First-principles data

Formula & Space group & Theory & Remark & Result \\
\hline
SnZnSeTe & Pm & rVV10 & - & unit cell volume 241.1 Å³; number of atoms in the cell 8 \\
Pd-Bi compound PdBi & P6$_{3}$/mmc & r2SCAN+rVV10 & - & unit cell volume 89.12 Å³; number of formula units Z 2 \\
Sn$_{2}$GeTe$_{3}$ & P$\bar{3}$m1 & r²SCAN & - & unit cell volume 182.5 Å³; number of atoms in the cell 6; volume per atom 30.42 Å³ \\
Y2CoAgO6 & R-3 & PBEsol & - & unit cell volume (hexagonal axes, 30 atoms) 348.1 Å³; volume per atom 11.60 Å³ \\
delafossite PdCoO2 & R-3m & rev-vdW-DF2 & - & unit cell volume (hexagonal axes, Z = 3) 125.2 Å³; volume per atom 10.43 Å³ \\
TaMoBC & Cmcm & r²SCAN & - & unit cell volume (Z = 4) 171.5 Å³ \\
tungsten telluride W$_{3}$Te$_{4}$ & P6$_{3}$/m & HSEsol & - & unit cell volume 323.1 Å³; number of atoms in the cell 14; volume per atom 23.08 Å³ \\
Hf3Fe4Al & R-3m & rVV10 & - & unit cell volume (hexagonal axes, 24 atoms) 353.4 Å³ \\
strontium copper germanide SrCuGe$_{3}$ & Fmm2 & LDA & - & unit cell volume (20 atoms) 378.8 Å³ \\
silver gold sulfide Ag$_{3}$AuS$_{2}$ & R$\bar{3}$m & SCAN+rVV10 & - & unit cell volume (hexagonal axes, 18 atoms) 441.7 Å³; volume per atom 24.54 Å³ \\
Pd-Ag-Cu compound Pd$_{3}$AgCu$_{2}$ & P$\bar{3}$m1 & PBEsol & - & unit cell volume 83.48 Å³; number of atoms in the cell 6; volume per atom 13.91 Å³ \\
CdMnSe2 & Pm & LDA & - & unit cell volume (4 atoms) 100.3 Å³; volume per atom 25.08 Å³ \\
yttrium cobalt iodide YCoI & P$\bar{3}$m1 & r2SCAN+rVV10 & - & unit cell volume (Z = 2) 158.6 Å³ \\
magnesium zinc telluride MgZn$_{3}$Te$_{4}$ & P$\bar{4}$3m & r²SCAN & - & unit cell volume 239.0 Å³; number of formula units Z 1 \\
VMoC & I-4m2 & PBEsol & - & unit cell volume (Z = 4) 139.2 Å³; volume per atom 11.60 Å³ \\
C$_{8}$H$_{8}$N$_{18}$O$_{8}$ & P$\bar{1}$ & HSE06+D3 & - & unit cell volume (Z = 1) 436.8 Å³; volume per atom 10.40 Å³ \\
molybdenum iridium silicide MoIrSi & F$\bar{4}$3m & PBEsol & - & unit cell volume 195.4 Å³; number of formula units Z 4; volume per atom 16.28 Å³ \\
rock-salt zirconium monocarbide & - & PBEsol & - & unit cell volume (Z = 4) 101.9 Å³; volume per atom 12.74 Å³ \\
In$_{2}$Se$_{3}$ (diindium triselenide) & Cc & r2SCAN+rVV10 & - & unit cell volume 581.8 Å³; number of atoms in the cell 20 \\
cubic manganese hexafluorozirconate & - & r2SCAN+rVV10 & - & unit cell volume (32 atoms) 553.6 Å³; volume per atom 17.30 Å³ \\
B$_{2}$NAs & P$\bar{4}$m2 & MACE-MPA-0+D3(BJ) (machine-learned potential) & doubtful: it relaxed to a cell whose proportions differ from the given one's by over 8% & unit cell volume (4 atoms) 37.97 Å³ \\
Mn$_{3}$O$_{2}$F$_{4}$ & P2$_{1}$/c & r2SCAN+U & - & unit cell volume 207.9 Å³; number of atoms in the cell 18; volume per atom 11.55 Å³ \\
CdZn$_{2}$S$_{2}$Te & P3m1 & PBEsol & - & unit cell volume (12 atoms) 285.4 Å³ \\
Mo-Pt compound MoPt & P4/mmm & r²SCAN & - & unit cell volume 30.29 Å³; number of atoms in the cell 2 \\
W-Mo compound W$_{3}$Mo$_{5}$ & C2/m & PBEsol & - & unit cell volume 247.9 Å³; number of formula units Z 2 \\
indium gallium arsenide In$_{3}$GaAs$_{4}$ & P$\bar{4}$3m & r2SCAN+rVV10 & - & unit cell volume 229.9 Å³; number of formula units Z 1 \\
SbSe & Cmce & r2SCAN+rVV10 & - & unit cell volume (32 atoms) 890.9 Å³ \\
Y-Ru-Bi compound Y$_{4}$RuBi & C2/c & r²SCAN & - & unit cell volume (24 atoms) 688.6 Å³; volume per atom 28.69 Å³ \\
calcium niobium oxide CaNbO$_{4}$ & P$\bar{1}$ & r²SCAN & - & unit cell volume 169.3 Å³; number of atoms in the cell 12 \\
Pd-Al-Ga compound Pd$_{2}$AlGa & P4/mmm & r2SCAN+rVV10 & - & unit cell volume 56.74 Å³; number of formula units Z 1 \\
B3 titanium monocarbide & - & r²SCAN & - & unit cell volume (8 atoms) 105.4 Å³ \\
Ir-Sn compound IrSn$_{2}$ & Fm$\bar{3}$m & HSE06 & - & unit cell volume 255.1 Å³; number of atoms in the cell 12 \\